Simulation summary

At the BLYP level, LaIrCoO6 [P312] (at 8 GPa) shows a magnetization M of 0.27 μB/atom.